Computed values

We ran r2SCAN+SOC on Mg$_2$Al$_2$Se$_4$S (P$\bar{3}$m1) and found that its valence-band spin-splitting energy is 0.00 meV, its coefficient α of the SOC-induced valence-band spin splitting is 0.00 eV Å, its conduction band spin-splitting energy is 0.00 meV and its spin-splitting strength α in the conduction band is 0.00 eV Å.